Computed values

Q: What does r²SCAN give for trigonal magnesium copper phosphide MgCu2P2 in P-3m1?
A: The permittivity at 633 nm (ε1) is -6.1 and the permittivity at 633 nm (ε2) is 4.2.

Q: What does r²SCAN give for cubic ThV2Al20 intermetallic in Fd-3m?
A: The permittivity at 633 nm (ε1) is -15 and the permittivity at 633 nm (ε2) is 25.